tetragonal Pt₂ThGe₂ (No. 129) by r²SCAN => cell volume V (10 atoms) 190.6 Å³